Computed values

With r²SCAN, we obtain for Pu [P63/mmc] an ε″ (interband, 0.5 eV) of 147, an ε″ (interband, 0.75 eV) of 95, an ε″ (interband, 1 eV) of 82, an ε″ (interband, 1.25 eV) of 62, an ε″ (interband, 1.5 eV) of 48 and an ε″ (interband, 2 eV) of 30.
With r2SCAN+U+rVV10, we obtain for K2MoBr5Cl [C2, monoclinic] (remark: has imaginary modes) a minimum phonon frequency (negative if imaginary) of -37 cm⁻¹, a maximum phonon frequency of 339 cm⁻¹ and a highest zone-centre LO frequency of 339 cm⁻¹.
Calculations on Nb5B2P [I4/mcm, tetragonal] with r²SCAN yield a reflectivity (450 nm) of 49 %, a reflectivity (550 nm) of 51 %, a reflectivity (633 nm) of 54 % and a reflectivity (650 nm) of 54 %.
Calculations on La12Co6Ga [Im-3, cubic] with r²SCAN yield a paramagnetic Curie–Weiss temperature of 203 K.
Calculations on MnIrPdAl [I-4m2, tetragonal] with r²SCAN yield a Bader partial charge averaged over Mn sites of 0.91 e, a Bader partial charge averaged over Ir sites of -1.97 e, a Bader partial charge averaged over Pd sites of -0.94 e and a Bader partial charge averaged over Al sites of 2.00 e.
Calculations on MnGaSe3 [Cmc21] with r2SCAN+rVV10 yield an unscreened plasma frequency of 1.35 eV, an rms electron group velocity at EF of 2.41 ×10⁵ m/s, an interconnect figure of merit ρλ of 74.2 ×10⁻¹⁶ Ω m², a lowest plasma frequency ωp of 1.11 eV, an ωp,max of 1.65 eV and a ρ × λ (best axis) of 54.3 ×10⁻¹⁶ Ω m².
With r2SCAN+U, we obtain for HfV2F8 [C2/m, monoclinic] (at T = 600 K) a median phonon mean free path for heat conduction of 11 nm, a v_median of heat-carrying phonons of 2.5 km/s and a median lifetime of heat-carrying phonons of 3.6 ps.
Calculations on BiAlO3 (11-20)/lead selenide (110) with r2SCAN+rVV10 yield a shortest interatomic distance across the interface of 2.41 Å.